DFT results

Q: What does r2SCAN+rVV10 give for KNbO(SeO3)2 [Cmc2_1]?
A: The hole mass (along b) is 2.5 m_e, the hole mass (along a) is 3.0 m_e and the hole mass (along c) is 4.6 m_e.

Task: estimate the an independent-particle absorption spectrum (r2SCAN, shifted to HSE06's gap) result for Ag2CdSiTe3S [Cm].
Answer: calculated height of the onset of absorption above the band gap 0.29 eV, birefringence at 589 nm 0.260 and refractive index at 589 nm 3.20

Task: estimate the r2SCAN result for lanthanum gold zinc germanide (La2Au3ZnGe4) [P-4m2].
Answer: states at Fermi level with spin-orbit coupling 0.29 per eV per atom

Q: What does r2SCAN shifted to the HSE06 gap give for tantalum oxide (Ta2O5) [Pbam]?
A: The refractive index at 589 nm (along a) is 1.86, the refractive index at 589 nm (along b) is 1.95 and the refractive index at 589 nm (along c) is 1.95.
In the lab, Ta2O5 (phase not stated) shows a refractive index of 2.28 (at 400 nm) and a refractive index of 2.27 (at 488 nm).

Q: What does r2SCAN+D3(BJ) give for hafnium zirconium titanium selenide (Hf2ZrTiSe8) [C2/m]?
A: The calculated band gap is 0.28 eV.

Q: What does r2SCAN give for ThOSe [P4/nmm]?
A: The energy above hull is 0.0 meV/atom, the cohesive energy is 6.99 eV/atom, the density is 9.42 g/cm³ and the formation energy with spin-orbit coupling is -3.223 eV/atom.
Measurements on ThOSe (P4/nmm) find a density of 9.61 g/cm³ (PbFCl type, directly measured density).

Task: estimate the r2SCAN result for intermetallic SrMgAgSn2 [I-4m2].
Answer: field gradient Vzz (Sr) 1.65 ×10²¹ V/m², field gradient's asymmetry (Sr) 0.00, quadrupole coupling size (Sr) 12.1 MHz, highest NQR line (Sr) 2.02 MHz, field gradient Vzz (Mg) -0.81 ×10²¹ V/m² and field gradient's asymmetry (Mg) 0.00

Task: estimate the PBEsol result for indium aluminum nitride (In2AlN3) [Cm].
Answer: calculated band gap 0.54 eV

Q: What does r2SCAN+U give for copper mercury nickel fluoride (CuHgNiF6) [P4_2nm]?
A: The mean Bader charge (Cu) is 1.47 e, the mean Bader charge (Hg) is 1.36 e, the mean Bader charge (Ni) is 1.52 e and the mean Bader charge (F) is -0.72 e.

Q: What does PET-OMAD-S (machine-learned potential) give for InAl3P3Sb [R3m]?
A: The lowest optical phonon at the zone centre (negative if imaginary) is 43.86 cm⁻¹.

Q: What does r2SCAN+U give for Rb2NaMnO4 [P21/m]?
A: The electron mass (along b) is 7.0 m_e, the electron mass (at 4° from [10−1]) is 8.1 m_e and the electron mass (at 12° from [101]) is 14 m_e.

Task: estimate the r2SCAN+rVV10 result for barium magnesium selenide (BaMgSe2) [Pnma].
Answer: mean electron mass 0.48 m_e

Task: estimate the r2SCAN result for intermetallic Y3ScIn2 [Cmmm].
Answer: field gradient Vzz (Sc) -1.64 ×10²¹ V/m², field gradient's asymmetry (Sc) 0.97, quadrupole coupling size (Sc) 8.73 MHz, highest NQR line (Sc) 1.68 MHz, field gradient Vzz (In) 4.48 ×10²¹ V/m² and field gradient's asymmetry (In) 0.80

Q: What does r2SCAN give for intermetallic ScCu2 [I4/mmm]?
A: The plasma energy is 4.7 eV, the root mean square Fermi speed is 0.58 ×10⁶ m/s, the coupling weighted logarithmic mean phonon energy is 15 meV, the coupling weighted root mean square phonon energy is 20 meV, the lambda times mean square phonon energy is 91 meV² and the phonon energy below which half of lambda lies is 16 meV.

Task: estimate the r2SCAN+rVV10 result for hafnium beryllium silicide (HfBeSi) [P-6m2].
Answer: net moment 0.00 μB/atom

Q: What does HSE06 give for Cl interstitial at the NiSi0.5Ge0.5/Si0.5Ge0.5 interface with NiSi0.5Ge0.5(10-1) ∥ Si0.5Ge0.5(111) (at a coverage of 1.88 × 10¹⁴ atoms cm⁻²) (remark: an idealized interface; the same calculation in r2SCAN failed its lab check)?
A: The energy relative to the main interface site (as an interstitial, in the interior of Si0.5Ge0.5) is 2.17 eV, the energy relative to the main interface site (as an interstitial, in the interface) is 0.00 eV and the energy relative to the main interface site (as an interstitial, in the interior of NiSi0.5Ge0.5) is 3.64 eV.